DFT results

Compound & Symmetry & Functional & Result \\
\hline
Y$_2$InAs$_2$ & P4/nmm, #129 & r2SCAN meta-GGA & net moment per formula unit 0.00 μB \\
iodic anhydride & C2, #5 & r2SCAN+D4 & total spin moment 0.00 μB per formula unit \\